Calculated properties

r²SCAN+rVV10 run on orthorhombic rhodium monoarsenide in Pnma, #62 finished: unit cell volume = 123.6 Å³, number of formula units Z = 4, volume per atom = 15.45 Å³
r²SCAN+rVV10 run on rhombohedral strontium nitride chloride in R-3m, #166 finished: unit cell volume (hexagonal axes) = 272.0 Å³, number of formula units Z = 3
PBEsol run on Mn2PtNi9 in P-3m1 finished: unit cell volume = 133.6 Å³, number of formula units Z = 1
r2SCAN run on cubic VFeCoZn in F-43m, #216 finished: unit cell volume = 181.7 Å³, number of formula units Z = 4
vdW-DF2 run on calcium magnesium orthosilicate olivine finished: unit cell volume (28 atoms) = 358.1 Å³
r2SCAN run on monoclinic CrRu2Ir6 in C2/m, #12 finished: unit cell volume = 248.2 Å³, number of atoms in the cell = 18
r²SCAN+rVV10 run on Sr4CrSe5 in P21/m finished: unit cell volume = 577.6 Å³, number of formula units Z = 2
optB88-vdW run on tetragonal ZrAuGe2 in P4/mmm, #123 finished: unit cell volume (Z = 1) = 74.73 Å³
r2SCAN run on Ru2TaSi in Fm-3m finished: unit cell volume (16 atoms) = 227.5 Å³, volume per atom = 14.22 Å³
rVV10 run on cubic nickel dioxide in Fm-3m, #225 finished: unit cell volume (Z = 4) = 106.5 Å³
r2SCAN run on Ti7Nb2Mn12AlSn2 in P-3m1 finished: unit cell volume (24 atoms) = 377.0 Å³
PBEsol run on rhombohedral MgHf2N3 in R3m, #160 finished: unit cell volume (hexagonal axes) = 215.6 Å³, number of atoms in the cell = 18
r2SCAN run on orthorhombic La2PaN4 in Pbam, #55 finished: unit cell volume (14 atoms) = 233.8 Å³, volume per atom = 16.70 Å³
r2SCAN run on tetragonal Cu2BeSnTe4 in I-42m, #121 finished: unit cell volume (16 atoms) = 432.8 Å³, volume per atom = 27.05 Å³
r2SCAN run on orthorhombic Pr2AuP3 in Pnma, #62 finished: unit cell volume = 538.6 Å³, number of atoms in the cell = 24, volume per atom = 22.44 Å³
LDA run on tetragonal Ba2CdWO6 in I4/m, #87 finished: unit cell volume (20 atoms) = 279.1 Å³
HISS run on tetragonal Hf2GaSb3 in P-4m2, #115 finished: unit cell volume = 130.7 Å³, number of atoms in the cell = 6
PBEsol run on trigonal YSc2N3 in P-3m1, #164 finished: unit cell volume = 73.32 Å³, number of formula units Z = 1, volume per atom = 12.22 Å³
PET-MAD-S 1.6 (machine-learned potential) run on rhombohedral BaSrNF in R3m, #160 finished: unit cell volume (hexagonal axes, 12 atoms) = 249.3 Å³
r2SCAN run on L12 Pt3Ag in Pm-3m, #221 finished: unit cell volume (4 atoms) = 62.48 Å³
r2SCAN run on orthorhombic CaNi2P4 in Fddd, #70 finished: unit cell volume = 902.2 Å³, number of atoms in the cell = 56
PBEsol run on ScZrInGa in P4mm finished: unit cell volume (Z = 1) = 78.75 Å³
r2SCAN run on tetragonal Hf2MnIr in I4/mmm, #139 finished: unit cell volume (8 atoms) = 131.8 Å³
SevenNet-l3i5 (machine-learned potential) run on MnP-type nickel monosilicide finished: unit cell volume (Z = 4) = 97.53 Å³